Computed values

r2SCAN gives Ca2 S3 Sr1 (No. 164) an isochoric specific heat at 298 K of 0.527 J/(g K).
r2SCAN gives Co1 Nb4 Ru5 (No. 12) a computed band gap of 0.00 eV.
r2SCAN gives F6 Pd1 Sr1 Zn1 (No. 149) (absolute temperature 300 K) a lattice thermal conductivity within one 100 nm grain (a) of 2.3 W/(m K), a lattice thermal conductivity within one 100 nm grain (b) of 2.3 W/(m K) and a lattice thermal conductivity within one 100 nm grain (c) of 2.0 W/(m K).
r2SCAN gives Zr3TiRh2 (P4/mmm) a mean Bader charge (Zr) of 1.07 e, a mean Bader charge (Ti) of 0.15 e and a mean Bader charge (Rh) of -1.68 e.
r2SCAN predicts that Ir1 Rh4 Ti5 (No. 123) has an interband ε2 (3 eV) of 22 and an interband ε2 (5 eV) of 13.
r2SCAN predicts that Cu2 Ge1 La1 P1 (No. 129) has a plasma frequency of 3.10 eV, a rms Fermi velocity of 7.71 ×10⁵ m/s, a resistivity times mean free path of 44.5 ×10⁻¹⁶ Ω m², a lowest plasma frequency of 1.05 eV, a highest plasma frequency of 3.73 eV and a resistivity times mean free path along best axis of 31.9 ×10⁻¹⁶ Ω m².
r2SCAN+rVV10 gives La3 N2 (No. 164) a permittivity at 633 nm (ε1) of 0.10 and a permittivity at 633 nm (ε2) of 5.5.
PET-OMat-S (machine-learned potential) gives Cd4SbAsBr2 (I-4) (on the lattice of Cd4SbAsI2) (remark: without LO-TO splitting) a highest zone-center phonon frequency of 204 cm⁻¹.
r2SCAN+rVV10 predicts that Ba3GdInS6 (R-3c) (at 300 K) has a median free path (heat carriers) of 37 nm, a median speed (heat carriers) of 2.3 km/s and a median lifetime (heat carriers) of 13 ps.
r2SCAN predicts that Cu2 Mn1 S4 Zn1 (No. 121) has a rms displacement at 298 K (Cu, c) of 0.124 Å, a rms displacement at 298 K (Cu, perpendicular to c) of 0.118 Å, a rms displacement at 298 K (Zn, c) of 0.119 Å, a rms displacement at 298 K (Zn, perpendicular to c) of 0.118 Å, a rms displacement at 298 K (Mn, c) of 0.108 Å and a rms displacement at 298 K (Mn, perpendicular to c) of 0.107 Å.
r2SCAN+rVV10, against HSE06's band edges gives interstitial H in 2H-WSeS (P63mc) a defect's donor level, below the conduction-band bottom of 0.34 eV, a defect's acceptor level, above the valence-band top of 1.28 eV, a defect's deepest level, from the nearer band edge of 0.34 eV and a formation energy of interstitial H⁺ at the valence-band top of 1.24 eV.
r2SCAN gives As4 Hf3 Sc1 (No. 139) an electrons per atom (filled shells, Sc 3d) of 1.9, a band centre from the Fermi level (filled shells, Sc 3d) of -3.31 eV, an electrons per atom (filled shells, Hf 5d) of 3.0, an electrons per atom (filled shells, As 4s) of 1.5, a band centre from the Fermi level (filled shells, As 4s) of -12.19 eV and an electrons per atom (filled shells, As 4p) of 3.9.
r2SCAN with HSE06 band edges gives Ge on Si's site in Ru2Si3 (Pbcn) (site 8d at 0.13 0.4 0.4, in the growth that favours it most) a formation energy with Fermi level in mid gap of -0.01 eV.
PBEsol predicts that Fe4 Ga5 Si3 (No. 5) has a density of 6.124 g/cm³, a mean distance to the nearest neighbour of 2.303 Å, a lattice constant a of 8.150 Å, a lattice constant b of 8.640 Å, a lattice constant c of 5.335 Å and a β of the conventional cell of 108.7 °.
r2SCAN predicts that Ga1 Mn1 Sc1 (No. 74) (remark: With all its spins parallel, the crystal lies 35 meV per spin above this order in r2SCAN, which is far less than in the model. So its spins don't follow the model, and none of these values can be relied on) has a magnon bandwidth of 178 meV.
PBEsol gives Ag2 Mg1 Sn1 Te4 (No. 121) a lowest optical phonon at the zone centre (negative if imaginary) of 28.61 cm⁻¹, a mean lattice thermal conductivity at 300 K of 1.324 W/(m K), a lattice thermal conductivity across the c axis at 300 K of 1.407 W/(m K), a lattice thermal conductivity along the c axis at 300 K of 1.159 W/(m K) and a mean lattice thermal conductivity at 300 K with a single isotope of each element of 1.334 W/(m K).
r2SCAN gives Cd1 Cs1 F6 Sc1 (No. 74) a field gradient Vzz (Cs) of 0.69 ×10²¹ V/m², a field gradient's asymmetry (Cs) of 0.44, a quadrupole coupling size (Cs) of 0.057 MHz, a highest NQR line (Cs) of 0.012 MHz, a field gradient Vzz (Cd) of 7.35 ×10²¹ V/m² and a field gradient's asymmetry (Cd) of 0.73.
r2SCAN with spin–orbit coupling gives Ge3 Hf3 V2 (No. 193) a magnetic anisotropy constant of -3.91 MJ/m³ and a magnetic anisotropy energy of -1.6 meV per magnetic atom.
r2SCAN gives Cu1 Se4 Ti2 (No. 12) a mean field temperature of 173 K, a Curie Weiss temperature of 160 K and a magnon bandwidth of 343 meV.
r2SCAN predicts that Na2 Pd1 S1 Se1 (No. 36) has an energy above hull of 5 meV/atom, a cohesive energy of 3.32 eV/atom and a density of 4.11 g/cm³.
PBEsol predicts that P1 Pt5 Ti1 (No. 123) has an elastic constant C33 of 359.3 GPa, an elastic constant C44 of 65.36 GPa, a Poisson's ratio (Hill average) of 0.364, a longitudinal speed of sound in a polycrystal of 4.566 km/s, a transverse speed of sound in a polycrystal of 2.112 km/s and an elastic Debye temperature of 287.4 K.
SevenNet-0 (machine-learned potential) predicts that Al4 In1 N2 P3 (No. 160) (remark: without LO-TO splitting) has a highest zone-center phonon frequency of 676 cm⁻¹.
r2SCAN+rVV10 gives I1 Ir1 S1 (No. 59) an energy above hull of 73 meV/atom, a cohesive energy of 4.34 eV/atom, a density of 7.82 g/cm³ and a formation energy with spin-orbit coupling of -0.291 eV/atom.
r2SCAN predicts that Sr2Al3Si (R-3m) has a plasma frequency of 4.41 eV, a rms Fermi velocity of 6.25 ×10⁵ m/s, a resistivity times mean free path of 17.7 ×10⁻¹⁶ Ω m², a lowest plasma frequency of 4.03 eV, a highest plasma frequency of 4.59 eV and a resistivity times mean free path along best axis of 16.7 ×10⁻¹⁶ Ω m².
r2SCAN gives ScNi5Ge2 (Immm) a formation energy of -0.38 eV per atom.
LDA gives Ba1 Hg1 K1 Sb1 (No. 216) a volume of 32.5 Å³ per atom.
r2SCAN+rVV10 with HSE06 band edges predicts that a Mo₀.₇₅W₀.₂₅Te₂/WTe₂ van der Waals heterostructure has an electron barrier from the lower sheet into the upper of -0.0513 eV.
HSE06 predicts that Al1 La1 Se2 (No. 4) has a computed band gap of 0.60 eV.
HISS predicts that ordered Hf₀.₅Zr₀.₅STe (No. 8) (ε_biax = +1% in the (100) plane) has a computed band gap of 0.71 eV.
HSE06 predicts that Ba1 In2 P2 (No. 194) has a computed least direct gap of 0.79 eV and a computed band gap with spin-orbit coupling of 0.79 eV.
r2SCAN gives TbNiSb2 (P4/nmm) a density of 8.60 g/cm³.
TM predicts that Fe1 Mn2 (No. 15) has a density of states within about 0.2 eV of the Fermi level of 1.077 states/eV per atom.